First-principles data

Within r²SCAN, TiCu2Al [P4mm] is found to have a volume of the conventional unit cell (Z = 1) of 54.30 Å³.
Within GGA-PBEsol, In7AlN8 [Amm2] is found to have a volume of the conventional unit cell of 472.8 Å³ and a number of formula units Z of 2.
RbCu2TaTe4 [Ama2] was studied in GGA-PBE, where its volume of the conventional unit cell equals 1056 Å³, its number of formula units Z equals 4 and its volume per atom equals 33.00 Å³.
DyCrB2 [Imma] was studied in GGA-PBE, where its volume of the conventional unit cell equals 213.4 Å³ and its number of formula units Z equals 4.
Hf2SnSe6 [P-3m1] was studied in PBE+D3(BJ), where its volume of the conventional unit cell (9 atoms) equals 222.9 Å³.
Fe2VO5 [Cc] was studied in HSE, where its volume of the conventional unit cell (Z = 4) equals 327.7 Å³ and its volume per atom equals 10.24 Å³.
ordered PbTe0.5Se0.5 [R-3m] was studied in r²SCAN, where its volume of the conventional unit cell (hexagonal axes) equals 384.8 Å³ and its number of atoms in the cell equals 12.
Within r²SCAN, NiPdTe [Pnma] is found to have a volume of the conventional unit cell of 199.6 Å³ and a number of atoms in the cell of 12.
HfTaC2 [Pm] was studied in PET-MAD-S 1.6 (machine-learned potential), where its volume of the conventional unit cell (Z = 3) equals 140.6 Å³ and its volume per atom equals 11.72 Å³.
Within r²SCAN, CsCl-type OsAl is found to have a volume of the conventional unit cell (2 atoms) of 26.92 Å³.
Nd3Pr5CoAl3 [P63mc] was studied in GGA-PBE, where its volume of the conventional unit cell (Z = 2) equals 690.5 Å³.
Cs2SnBrCl3I2 [Aem2] was studied in GGA-PBEsol, where its volume of the conventional unit cell (36 atoms) equals 1317 Å³ and its volume per atom equals 36.58 Å³.